Calculated properties

| Formula | Space group | Case | expt. | Method | Result |
|---|---|---|---|---|---|
| Ti6MoPd | I4/mmm | - | - | r²SCAN | energy above hull 56 meV/atom; cohesive energy 4.89 eV/atom; states at Fermi level 1.13 per eV per atom; unenhanced Sommerfeld coefficient 21.28 mJ/(mol K²); density 6.19 g/cm³ |
| Bi3Ag | Imm2 | - | - | r²SCAN+rVV10 | energy above hull 164 meV/atom; cohesive energy 2.54 eV/atom; states at Fermi level 0.43 per eV per atom; unenhanced Sommerfeld coefficient 4.04 mJ/(mol K²); density 10.61 g/cm³; formation energy with spin-orbit coupling 0.170 eV/atom |
| Fe2AlSi | Fm-3m | - | - | PBEsol+DMFT | electronic heat capacity coefficient γ 11.784 mJ/(mol K²) |
| Ag2BaS2 | P-3m1 | - | - | GGA-PBEsol | entropy at 298.15 K 207.80 J/(mol K) |
| Rh4Cr | I4/m | (001) in-plane biaxial strain of -3% | - | PBEsol+DMFT | electronic heat capacity coefficient γ 34.140 mJ/(mol K²) |
| EuLiGe2 | Pnma | - | - | r²SCAN | energy above hull 0.0 meV/atom; cohesive energy 3.53 eV/atom; states at Fermi level 0.58 per eV per atom; unenhanced Sommerfeld coefficient 5.48 mJ/(mol K²); density 5.87 g/cm³ |
| AgBiCu2F8 | I422 | - | - | r²SCAN | isochoric heat capacity (50 K) 73 J/(mol K); isochoric heat capacity (100 K) 152 J/(mol K); isochoric heat capacity (200 K) 233 J/(mol K); isochoric heat capacity (298 K) 264 J/(mol K); isochoric heat capacity (600 K) 289 J/(mol K); isochoric heat capacity (1000 K) 295 J/(mol K) |
| Co2MgB2 | I4/mmm | - | - | PBEsol+DMFT | electronic heat capacity coefficient γ 2.960 mJ/(mol K²) |
| Ti4BaO9 | Pmmn | - | - | r²SCAN, harmonic | ratio of the lowest phonon gap's upper edge to its lower (1 if there is no gap) by r2SCAN 1; zero-point energy by r2SCAN 68.4 meV per atom; vibrational entropy at 298 K by r2SCAN 272 J/(mol K) |
| TiCoLa2S5 | Cmc21 | - | - | PET-OMat, harmonic, at constant volume, on a structure that the potential relaxed and DFT didn't | harmonic heat capacity at 298 K by a learned potential 206.1 J/(mol K) |
| Mo2Ni3P | P63/mmc | - | density 9.15 g/cm³ (MgZn2 type, X-ray density, X-ray diffraction) | r²SCAN | energy above hull 0.0 meV/atom; cohesive energy 5.09 eV/atom; states at Fermi level 0.49 per eV per atom; unenhanced Sommerfeld coefficient 6.90 mJ/(mol K²); density 9.34 g/cm³ |
| BaTe3O7 | P21/c | - | - | r²SCAN | vibrational entropy (50 K) 37 J/(mol K); vibrational entropy (100 K) 97 J/(mol K); vibrational entropy (200 K) 200 J/(mol K); vibrational entropy (298 K) 280 J/(mol K); vibrational entropy (600 K) 449 J/(mol K); vibrational entropy (1000 K) 583 J/(mol K) |
| Zr5InGa2 | I4/mcm | - | - | r²SCAN | energy above hull 26 meV/atom; cohesive energy 5.06 eV/atom; states at Fermi level 0.66 per eV per atom; unenhanced Sommerfeld coefficient 12.40 mJ/(mol K²); density 6.92 g/cm³ |
| AlAuTi | P-62m | - | - | PBEsol+DMFT | electronic heat capacity coefficient γ 11.052 mJ/(mol K²) |
| VZr6Sb2 | P-62m | - | - | PBEsol+DMFT | electronic heat capacity coefficient γ 19.017 mJ/(mol K²) |
| rorisite (CaClF) | P4/nmm | - | - | r²SCAN | isochoric heat capacity (50 K) 12.9 J/(mol K); isochoric heat capacity (100 K) 38.1 J/(mol K); isochoric heat capacity (200 K) 60.9 J/(mol K); isochoric heat capacity (298 K) 68.1 J/(mol K); isochoric heat capacity (600 K) 72.9 J/(mol K); isochoric heat capacity (1000 K) 74.1 J/(mol K) |
| Al2Ni6Zr3 | Im-3m | - | - | r²SCAN, quasi-harmonic to first order, at constant pressure, with the electrons' part, if any | heat capacity at constant pressure at 300 K by r2SCAN 261 J/(mol K) |
| In2Pt | Fm-3m | - | - | r²SCAN | isochoric heat capacity (50 K) 36.0 J/(mol K); isochoric heat capacity (100 K) 60.3 J/(mol K); isochoric heat capacity (200 K) 70.8 J/(mol K); isochoric heat capacity (298 K) 72.9 J/(mol K); isochoric heat capacity (600 K) 74.4 J/(mol K); isochoric heat capacity (1000 K) 74.7 J/(mol K) |
| Mo2Zn | P-3m1 | - | - | PBEsol+DMFT | electronic heat capacity coefficient γ 2.880 mJ/(mol K²) |
| Ni4Hf3Ge2Si2 | Immm | - | - | r²SCAN | energy above hull 0.0 meV/atom; cohesive energy 5.79 eV/atom; states at Fermi level 0.22 per eV per atom; unenhanced Sommerfeld coefficient 5.8 mJ/(mol K²); density 10.31 g/cm³; formation energy with spin-orbit coupling -0.807 eV/atom |
| CoTa2As | P21/m | - | - | r²SCAN | energy above hull 47 meV/atom; cohesive energy 6.25 eV/atom; states at Fermi level 0.45 per eV per atom; unenhanced Sommerfeld coefficient 4.24 mJ/(mol K²); density 13.53 g/cm³; formation energy with spin-orbit coupling -0.376 eV/atom |
| Ni4GdAs2 | P42/mnm | (100) surface plane, 3.6 Å thick | - | PBEsol+DMFT | electronic heat capacity coefficient γ 34.006 mJ/(mol K²) |
| Nb2O5 | P21/m | - | Nb2O5 (high-temperature form, P2/m): heat capacity 31.57 cal/(mol K) (298 K) | r²SCAN+rVV10 | isochoric heat capacity (50 K) 16.8 J/(mol K); isochoric heat capacity (100 K) 52.5 J/(mol K); isochoric heat capacity (200 K) 102.9 J/(mol K); isochoric heat capacity (298 K) 128.8 J/(mol K); isochoric heat capacity (600 K) 158.9 J/(mol K); isochoric heat capacity (1000 K) 168.7 J/(mol K) |
| BiCs3Se3 | P213 | - | - | r²SCAN+rVV10 | vibrational entropy (50 K) 100.8 J/(mol K); vibrational entropy (100 K) 194.6 J/(mol K); vibrational entropy (200 K) 306.6 J/(mol K); vibrational entropy (298 K) 374.5 J/(mol K); vibrational entropy (600 K) 495.6 J/(mol K); vibrational entropy (1000 K) 584.5 J/(mol K) |